Calculated properties

compound	symmetry	theory	plasma frequency [eV]	Fermi-surface rms average of vF [×10⁵ m/s]	bulk resistivity × electron mean free path [×10⁻¹⁶ Ω m²]	minimum plasma energy ħω_p [eV]	maximum Drude plasma frequency [eV]	product of resistivity and electron mean free path along the most favourable axis [×10⁻¹⁶ Ω m²]
monoclinic Ba₈SrAu₅	C2/m	DFT-r2SCAN	1.85	3.02	46.1	1.76	1.95	41.8
V6Rh5Pt	Immm	DFT-r2SCAN	3.85	3.15	12.1	3.70	4.10	11.5
tetragonal Nb₂WCr	P4/mmm	DFT-r2SCAN	6.31	5.76	7.53	6.17	6.57	6.67
orthorhombic HfIr₆Ga₅	Immm	DFT-r2SCAN	4.63	6.73	16.0	3.28	6.30	8.75
orthorhombic SrAuZn₂Ga	Imm2	DFT-r2SCAN	5.53	7.01	12.6	5.38	5.73	11.0
Y8Ga3Te4S	R-3m	r2SCAN+rVV10	1.95	3.05	42.2	1.65	2.09	36.0
orthorhombic La₂Au₃Sb	Fmmm	DFT-r2SCAN	2.44	4.02	37.0	2.40	2.46	33.6
tetragonal WPt₂Ag	P4/mmm	DFT-r2SCAN	5.78	6.97	11.0	5.66	5.85	10.9